Sr2Sb2S5 (space group No. 46) was studied in r²SCAN+rVV10, where its hole effective mass along b equals 0.13 m_0, its c-axis hole mass m_h,c equals 0.20 m_0 and its m_h* (∥ a) equals 0.25 m_0. In the lab, TiSi2 (Fddd) shows a linear thermal expansion coefficient of 10.5 10⁻⁶/K (mean). In the lab, TiSi2 (ε) shows a linear thermal expansion coefficient of 10.5 10⁻⁶/K (293 to 1343 K). C40 TiSi2 (space group P6222) was studied in r2SCAN, where its a-axis CTE at 300 K equals 10.1 ×10⁻⁶ K⁻¹, its α_b (300 K) equals 10.1 ×10⁻⁶ K⁻¹ and its lattice thermal expansion coefficient (1/c)(dc/dT) at 300 K equals 8.4 ×10⁻⁶ K⁻¹. Within HSE06, a disordered solid solution of Mo0.619W0.381S2 (space group No. 194) is found to have an energy gap E_g from the VBM to the CB valley at k ≈ (0.17, 0.17, 0) of 1.52 eV. Within rev-vdW-DF2, TcBiO5 (space group No. 2) is found to have an energy of exfoliation of 17.7 meV/Å². AgCa2N (space group No. 63) was studied in SG4, where its formation energy per atom equals -0.57 eV atom⁻¹. TiMoN (space group Pmn21) was studied in HISS, where its DOS within ~0.2 eV of E_F equals 0.384 states/eV per atom. Within r2SCAN, willemite-type Zn2GeO4(21-31) surface (Zn termination above Zn and O, from the bulk band edges) is found to have a surface EA of 4.68 eV. Mn2FeCo (space group Pmm2) (at 4 GPa) was studied in r²SCAN+rVV10, where its calculated electronic band gap equals 0.00 eV. Within derived from G0W0 from HSE06, K3Mg4Ga4(NO)F24·H2O (space group P1) (start: HSE06) is found to have a G0W0 correction to the HSE06 band gap of 4.13 eV. Zn4B6O12Te (space group No. 217) was studied in r2SCAN, where its largest linear electro-optic coefficient equals 0.28 pm/V, its (n³r)_max equals 1.87 pm/V, its maximum electro-optic figure of merit n³r/ε (ε along the field) equals 0.23 pm/V and its index of refraction equals 1.872. Au (space group Im-3m) was studied in r2SCAN, where its average Bader charge of Au equals 0.00 e. Within HSE12s, Sr6SeTe5 (space group No. 12) (remark: doubtful) is found to have a m_e* of 0.35 m_0.